Computed values

r²SCAN gives orthorhombic CaCo2Si3 (Cmcm, #63) a bulk modulus of 144 GPa.

r²SCAN+rVV10 predicts that trigonal MgH2 (P-3m1, #164) has a bulk modulus of 25 GPa. When MgH2 (PbO2 type) is measured, the bulk modulus is 44 GPa.

r²SCAN predicts that rhombohedral Ti3VSe6 (R-3, #148) has a bulk modulus of 57 GPa.

r²SCAN gives tetragonal V2Pt3 (I4/mmm, #139) a bulk modulus of 227 GPa.